Compound	Symmetry	Method	Result
AuScHg2	Fm-3m	r2SCAN	unit cell volume 319.1 Å³; number of atoms in the cell 16
Ga2AlBAs4	P-42m, No. 111	r2SCAN	cell volume (8 atoms) 162.6 Å³
Nb2Mo2Se5Te3	Pm	r2SCAN+D3(BJ)	unit cell volume (12 atoms) 278.0 Å³
Be5Al3B4	I-42m	r2SCAN	unit cell volume (Z = 2) 231.4 Å³